Crystal, Symmetry, Functional, Vibrational free energy at 50 K [meV per atom], Vibrational free energy at 100 K [meV per atom], Vibrational free energy at 200 K [meV per atom], Vibrational free energy at 298 K [meV per atom], Vibrational free energy at 600 K [meV per atom], Vibrational free energy at 1000 K [meV per atom]
La3Sn7, Cmmm, DFT (r2SCAN), 16, 7, -24, -68, -246, -543
SnGeO4, Cmmm, DFT (r2SCAN), 76, 76, 69, 56, -18, -170
YPSe3S, P-1, r2SCAN+rVV10, 36, 31, 11, -20, -155, -392
SrGeB2O6, R-3, DFT (r2SCAN), 100, 99, 93, 80, 13, -127
Ba3Sr3Bi2N2, P63/mmc, r2SCAN+rVV10, 23, 15, -14, -53, -219, -498
Ni2CaO4, P2/c, r2SCAN+U, 69, 69, 62, 48, -29, -187
SrAs3 (strontium triarsenide), C2/m, r2SCAN+rVV10, 26, 21, -2, -36, -184, -439
ScOI (scandium oxyiodide), C2/m, r2SCAN+rVV10, 48, 44, 28, 3, -114, -327
Mn2Na4O5, Fddd, r2SCAN+U, 59, 58, 50, 34, -54, -226
PtMgLa2O6, R-3, DFT (r2SCAN), 60, 58, 47, 28, -68, -251
LuY3O6, C2, DFT (r2SCAN), 59, 58, 49, 31, -59, -235
Ca6MnN5, P63/mcm, DFT (r2SCAN), 55, 53, 43, 24, -72, -257